Task: estimate the r2SCAN meta-GGA result for KNaSn2Bi2 [P63mc].
Answer: net moment 0.00 μB per atom

Q: What does r2SCAN meta-GGA give for LiInO2 [R-3m]?
A: The net moment is 0.00 μB per atom.

Task: estimate the GGA-PBE result for antiperovskite Pr3InN [Pm-3m] (remark: 4f moments left out).
Answer: net moment 0.00 μB per atom

Task: estimate the r2SCAN meta-GGA result for SrZn2N2 [P-3m1].
Answer: net moment 0.00 μB per atom

Task: estimate the PBE0 result for CsMoO2(AsO4) [Fddd].
Answer: net moment 0.00 μB per atom

Task: estimate the r²SCAN+rVV10 result for MgCd2As2 [P-3m1].
Answer: net moment 0.00 μB per atom

Task: estimate the r²SCAN+rVV10 result for Li5Hg3 [R-3m].
Answer: net moment 0.00 μB per atom

Task: estimate the HSE06 hybrid DFT result for BeAl2O4 [R-3m].
Answer: net moment 0.00 μB per atom

Q: What does r2SCAN meta-GGA give for Li2Ca2(CO3)3 [Amm2]?
A: The net moment is 0.00 μB per atom.

Q: What does r²SCAN+rVV10 give for RbGeIBr2 [Pmc21]?
A: The net moment is 0.00 μB per atom.

Q: What does r2SCAN meta-GGA give for KICl4 [P4/mcc]?
A: The net moment is 0.00 μB per atom.

Task: estimate the r2SCAN meta-GGA result for La2MnPtO6 [R-3].
Answer: net moment 0.00 μB per atom

Q: What does r²SCAN+rVV10 give for UO2(OH)2·H2O [P21/m]?
A: The net moment is 0.00 μB per atom.

Task: estimate the GGA-PBEsol result for Na2InPb [Pmmm].
Answer: net moment 0.00 μB per atom

Task: estimate the HSE06 hybrid DFT result for Na2ZrSe3 [C2/m].
Answer: net moment 0.00 μB per atom

Task: estimate the r2SCAN meta-GGA result for PaUCo2 [Pmma] (remark: the magnetic order is undecided).
Answer: net moment 0.50 μB per atom

Task: estimate the r2SCAN meta-GGA result for Ag2MgO4 [I41/a].
Answer: net moment 0.00 μB per atom

Q: What does r2SCAN meta-GGA give for YPt2Pb [P63/mmc]?
A: The net moment is 0.00 μB per atom.

Task: estimate the r2SCAN meta-GGA result for L12 Pt3Sn [Pm-3m].
Answer: net moment 0.00 μB per atom

Q: What does r²SCAN+rVV10 give for ThPt3Al2 [P6/mmm]?
A: The net moment is 0.00 μB per atom.

Task: estimate the GGA-PBE result for Gd5Si2Sb2 [Cmce].
Answer: net moment 4.06 μB per atom

Q: What does r2SCAN meta-GGA give for CsLaOs2O7 [P4/mmm]?
A: The net moment is 0.00 μB per atom.

Q: What does r²SCAN+D3 give for NaNH2 [C2]?
A: The net moment is 0.00 μB per atom.

Task: estimate the r²SCAN+rVV10 result for VOCl2 [C2/c].
Answer: net moment 0.00 μB per atom